We ran r²SCAN, harmonic, at constant volume on Li₅Sr₂Mg₂O₂F₉ (P2₁/m, no. 11) and found that its constant-volume heat capacity at 298 K (r2SCAN, harmonic approximation) is 410 J/(mol K).
When TiTa5Sn2 (P-4m2) is calculated with DFT-r2SCAN, the hull distance is 52 meV per atom, the cohesive energy is 6.48 eV per atom, the density of states at the Fermi level is 1.11 per eV per atom, the bare Sommerfeld coefficient is 20.88 mJ/(mol K²), the D_calc is 13.39 g/cm3 and the formation energy per atom including spin-orbit coupling is -0.115 eV per atom.
When Lu₂Fe₂O₇ (Fd3̄m, no. 227) is calculated with r²SCAN+U, the hull distance is 30 meV per atom, the density of states at the Fermi level is 0.18 per eV per atom, the bare Sommerfeld coefficient is 4.7 mJ/(mol K²) and the D_calc is 7.82 g/cm3.
When aluminum niobium tellurium oxide glass (Al/(Al+Nb+Te) = 0.38, Nb/(Al+Nb+Te) = 0.11) is calculated with r²SCAN+rVV10 (remark: a learned potential made the glass), the vibrational entropy at 300 K is 2.37 k_B per atom and the vibrational zero-point energy is 73.2 meV per atom.
When HfRh₂IrB (P4/mmm, no. 123) is calculated with DFT-r2SCAN, the hull distance is 84 meV per atom, the cohesive energy is 6.89 eV per atom, the density of states at the Fermi level is 0.04 per eV per atom, the bare Sommerfeld coefficient is 0.45 mJ/(mol K²), the D_calc is 14.05 g/cm3 and the formation energy per atom including spin-orbit coupling is -0.768 eV per atom.
When Ag₂Ga alloyed with Pd at 4 of 18 Ag positions is calculated with DFT-r2SCAN, the relative volume change upon formation from the pure elements is -7.91 %, the formation enthalpy is -0.181 eV/atom and the energy relative to competing phases is 0.026 eV/atom.
When Co₆CuPd (Pmm2, no. 25) is calculated with PBEsol+DMFT, the electronic specific heat coefficient Cel/T is 138.16 mJ/(mol K²).
When CdAl2SeS3 (P1) is calculated with DFT-r2SCAN, the lattice vibrational entropy at 50 K is 24.5 J/(mol K), the lattice vibrational entropy at 100 K is 67.2 J/(mol K), the lattice vibrational entropy at 200 K is 143.5 J/(mol K), the lattice vibrational entropy at 298 K is 200.9 J/(mol K), the lattice vibrational entropy at 600 K is 313.6 J/(mol K) and the lattice vibrational entropy at 1000 K is 401.1 J/(mol K).
When V₃FeMn₂Ge₂N₂ (Fmm2, no. 42) is calculated with PBEsol+DMFT, the electronic specific heat coefficient Cel/T is 60.89 mJ/(mol K²).
When Ti₂IrCo₂PtAl₂ (P4̄m2, no. 115) is calculated with PBEsol+DMFT, the electronic specific heat coefficient Cel/T is 48.136 mJ/(mol K²).
We ran r²SCAN+rVV10 on SnBrCl (Pnma, no. 62) and found that its CV,m at 50 K is 39.3 J/(mol K), its CV,m at 100 K is 60.3 J/(mol K), its CV,m at 200 K is 70.5 J/(mol K), its CV,m at 298 K is 72.9 J/(mol K), its CV,m at 600 K is 74.4 J/(mol K) and its CV,m at 1000 K is 74.7 J/(mol K).
When aluminum silicon strontium oxide glass (Si/(Al+Si+Sr) = 0.28, Sr/(Al+Si+Sr) = 0.27) is calculated with r²SCAN+rVV10 (remark: a learned potential made the glass), the vibrational entropy at 300 K is 2.07 k_B per atom and the vibrational zero-point energy is 86.0 meV per atom.
We ran DFT-r2SCAN on In₄Sn₂Bi (R3̄m, no. 166) and found that its hull distance is 132 meV per atom, its cohesive energy is 2.52 eV per atom, its density of states at the Fermi level is 0.45 per eV per atom, its bare Sommerfeld coefficient is 7.42 mJ/(mol K²), its D_calc is 7.77 g/cm3 and its formation energy per atom including spin-orbit coupling is 0.107 eV per atom.
When non-crystalline Zr-Ir-Cu-Ta (26 at.% Ir, 21 at.% Cu and 17 at.% Ta, balance Zr) is calculated with DFT-r2SCAN (remark: a learned potential made the glass), the density of states at the Fermi level is 0.72 per eV per atom and the bare Sommerfeld coefficient is 2.0 ×10⁻⁴ k_B/K per atom.
When Mg₃Pt₄Sn (I4/mmm, no. 139) is calculated with DFT-r2SCAN, the hull distance is 47 meV per atom, the cohesive energy is 4.68 eV per atom, the density of states at the Fermi level is 0.24 per eV per atom, the bare Sommerfeld coefficient is 4.64 mJ/(mol K²), the D_calc is 12.56 g/cm3 and the formation energy per atom including spin-orbit coupling is -0.750 eV per atom.
We ran DFT-r2SCAN on Ca2Sn3O8 (C2/m) and found that its lattice vibrational entropy at 50 K is 13 J/(mol K), its lattice vibrational entropy at 100 K is 55 J/(mol K), its lattice vibrational entropy at 200 K is 153 J/(mol K), its lattice vibrational entropy at 298 K is 243 J/(mol K), its lattice vibrational entropy at 600 K is 439 J/(mol K) and its lattice vibrational entropy at 1000 K is 598 J/(mol K).
We ran DFT-r2SCAN on WRu₃Ga₂ (P4/mmm, no. 123) and found that its hull distance is 39 meV per atom, its cohesive energy is 5.69 eV per atom, its density of states at the Fermi level is 0.59 per eV per atom, its bare Sommerfeld coefficient is 8.28 mJ/(mol K²), its D_calc is 12.43 g/cm3 and its formation energy per atom including spin-orbit coupling is -0.258 eV per atom.
We ran r²SCAN+rVV10 on TiOF₂ (titanium oxyfluoride) (C222₁, no. 20) and found that its lattice vibrational entropy at 50 K is 4.4 J/(mol K), its lattice vibrational entropy at 100 K is 17.6 J/(mol K), its lattice vibrational entropy at 200 K is 50.0 J/(mol K), its lattice vibrational entropy at 298 K is 78.0 J/(mol K), its lattice vibrational entropy at 600 K is 138.4 J/(mol K) and its lattice vibrational entropy at 1000 K is 186.8 J/(mol K).
We ran DFT-r2SCAN on CaMg₆ZnO₈ (P4/mmm, no. 123) and found that its lattice vibrational entropy at 50 K is 5 J/(mol K), its lattice vibrational entropy at 100 K is 38 J/(mol K), its lattice vibrational entropy at 200 K is 154 J/(mol K), its lattice vibrational entropy at 298 K is 264 J/(mol K), its lattice vibrational entropy at 600 K is 507 J/(mol K) and its lattice vibrational entropy at 1000 K is 702 J/(mol K).
We ran r²SCAN+rVV10 on K₃CeZr₂Se₆ (C2/m, no. 12) and found that its hull distance is 42 meV per atom, its cohesive energy is 4.64 eV per atom, its density of states at the Fermi level is 0.32 per eV per atom, its bare Sommerfeld coefficient is 9.0 mJ/(mol K²) and its D_calc is 4.66 g/cm3.
We ran r²SCAN+U on Bi₂CoMnO₆ (C2/c, no. 15) and found that its CV,m at 50 K is 41 J/(mol K), its CV,m at 100 K is 91 J/(mol K), its CV,m at 200 K is 165 J/(mol K), its CV,m at 298 K is 202 J/(mol K), its CV,m at 600 K is 235 J/(mol K) and its CV,m at 1000 K is 244 J/(mol K).
We ran r²SCAN+rVV10 on amorphous Si62Al31B7 oxide (remark: a learned potential made the glass) and found that its vibrational entropy at 300 K is 1.71 k_B per atom and its vibrational zero-point energy is 102 meV per atom.
When Sc₂Zr₄In₃N₃ (C2/c, no. 15) is calculated with DFT-r2SCAN, the hull distance is 8 meV per atom, the cohesive energy is 5.65 eV per atom, the density of states at the Fermi level is 0.25 per eV per atom, the bare Sommerfeld coefficient is 7.1 mJ/(mol K²) and the D_calc is 6.69 g/cm3.
We ran PET-MAD, harmonic, on a structure that the potential relaxed and DFT didn't on HgBeSe2 (Pna21) and found that its MLIP ratio of the top to the bottom of the first phonon gap (1 if gapless) is 1.19, its zero-point energy from a machine-learned potential is 38.4 meV per atom and its vibrational entropy at 298 K by a learned potential is 141.2 J/(mol K).
We ran PBEsol+DMFT on CaLaIrRuSn₂ (Pmm2, no. 25) and found that its electronic specific heat coefficient Cel/T is 9.690 mJ/(mol K²).
When Fe₃Sn₂ (R3̄m, no. 166) is calculated with PBEsol+DMFT, the electronic specific heat coefficient Cel/T is 119.45 mJ/(mol K²).
We ran DFT-r2SCAN on Na₆IF₁₂ (R3̄, no. 148) and found that its hull distance is 108 meV per atom, its cohesive energy is 3.28 eV per atom, its density of states at the Fermi level is 0.28 per eV per atom, its bare Sommerfeld coefficient is 12.3 mJ/(mol K²), its D_calc is 2.92 g/cm3 and its formation energy per atom including spin-orbit coupling is -2.318 eV per atom.
We ran PBEsol+DMFT on the (110) surface of Ru2Pt2NiAl5 (P4/mmm) (6.4 Å film) and found that its electronic specific heat coefficient Cel/T is 8.66 mJ/(mol K²).
We ran DFT-r2SCAN on Ba₂Au₄AlGe₃ (P4̄m2, no. 115) and found that its hull distance is 44 meV per atom, its cohesive energy is 3.86 eV per atom, its density of states at the Fermi level is 0.41 per eV per atom, its bare Sommerfeld coefficient is 9.6 mJ/(mol K²), its D_calc is 9.59 g/cm3 and its formation energy per atom including spin-orbit coupling is -0.579 eV per atom.
We ran DFT-r2SCAN on FeAuZn₆ (P4/mmm, no. 123) and found that its hull distance is 46 meV per atom, its cohesive energy is 2.17 eV per atom, its density of states at the Fermi level is 0.37 per eV per atom, its bare Sommerfeld coefficient is 7.04 mJ/(mol K²), its D_calc is 9.56 g/cm3 and its formation energy per atom including spin-orbit coupling is -0.062 eV per atom.
When V₂SeS₃ (Pm, no. 6) is calculated with r²SCAN+rVV10, the hull distance is 52 meV per atom, the cohesive energy is 4.63 eV per atom, the density of states at the Fermi level is 0.24 per eV per atom, the bare Sommerfeld coefficient is 3.36 mJ/(mol K²) and the D_calc is 4.19 g/cm3.
When Cu₂InAlSe₃S (P1, no. 1) is calculated with DFT-r2SCAN, the CV,m at 50 K is 65.6 J/(mol K), the CV,m at 100 K is 124.0 J/(mol K), the CV,m at 200 K is 170.4 J/(mol K), the CV,m at 298 K is 184.8 J/(mol K), the CV,m at 600 K is 196.0 J/(mol K) and the CV,m at 1000 K is 198.4 J/(mol K).